Calculated properties

Calculations on BIO2F2 in Cc with r²SCAN+D4 yield a total spin moment of 0.00 μB per formula unit.
Calculations on TiVO4 (titanium vanadium oxide) in Pc with PBE+rVV10L yield a total magnetic moment of 1.00 μB/formula unit.